DFT results

We ran PET-OMAD-S (machine-learned potential) on Ni2CaP2 [I4/mmm] and found that its conventional cell volume (10 atoms) is 138.3 Å³.
We ran LDA on ordered AlTa0.5Nb0.5O4 [Immm] and found that its conventional cell volume (24 atoms) is 241.6 Å³.
We ran MACE-MPA-0 (machine-learned potential) on TiTa [Pmmn] and found that its conventional cell volume is 140.7 Å³ and its number of formula units Z is 4.
When Li2LaGa [Fm-3m] is calculated with MACE-MPA-0 (machine-learned potential), the conventional cell volume is 324.4 Å³ and the number of atoms in the cell is 16.
We ran r²SCAN on Al4GaAs3N2 [R3m] and found that its conventional cell volume (hexagonal axes, Z = 3) is 529.1 Å³.
When Al6Ga2Mn [P-62m] is calculated with mBEEF, the conventional cell volume is 138.6 Å³ and the number of formula units Z is 1.
We ran PBEsol on ordered Ba0.5Sr0.5ZrO3 [I-42m] and found that its conventional cell volume (20 atoms) is 284.4 Å³ and its volume per atom is 14.22 Å³.
We ran PET-MAD-S 1.6 (machine-learned potential) on TiHf3N4 [R-3m] and found that its conventional cell volume (hexagonal axes) is 267.1 Å³ and its number of formula units Z is 3.